Computed values

[r2SCAN] Ba2Mg3In in No. 166: cell volume (hexagonal axes) = 589.1 Å³, number of atoms in the cell = 18, volume per atom = 32.73 Å³
[HSEsol] NbP in Cmcm: conventional cell volume (Z = 4) = 118.0 Å³
[r2SCAN] Ti2Pt2InBi in No. 122: unit cell volume (Z = 4) = 491.9 Å³
[EAM (force field)] AgAl in Cmmm (remark: doubtful: it relaxed to a cell whose proportions differ from the given one's by over 8%): cell volume V = 69.38 Å³, number of formula units Z = 2
[r2SCAN] Ra2NF in R-3m: conventional cell volume (hexagonal axes, 12 atoms) = 304.3 Å³
[LAK] marcasite-type RuSb2 in Pnnm: unit cell volume (Z = 2) = 135.6 Å³, volume per atom = 22.61 Å³
[PBEsol] Ra2AuPb in No. 225: volume of the conventional unit cell = 584.5 Å³, number of formula units Z = 4
[r²SCAN+rVV10] BeGeTeO6 in No. 102: unit-cell volume (Z = 2) = 167.2 Å³
[PET-OMat-S (machine-learned potential)] TaNbB2 in No. 123: conventional cell volume (4 atoms) = 49.01 Å³
[PBEsol] Zr2TiO6 in P42/mnm: unit cell volume = 213.8 Å³, number of atoms in the cell = 18
[HSE06] Ba8SiGe3O16 in Pm: volume of the conventional unit cell = 469.7 Å³, number of formula units Z = 1
[MACE-MPA-0 (machine-learned potential)] RuNiGeSi in No. 31: volume of the unit cell (8 atoms) = 110.1 Å³